Calculations on amorphous Nb2O5-TiO2-ZrO2 (molar ratio 21.2:42.4:36.4) with r2SCAN+rVV10 (remark: a learned potential made the glass) yield a vibrational entropy at 300 K of 2.23 k_B per atom and a zero-point energy of 71.8 meV/atom.

Calculations on Y2Ir2Co (Immm) (at 5 GPa) with PBEsol+DMFT yield an electronic heat capacity coefficient γ of 42.510 mJ/(mol K²).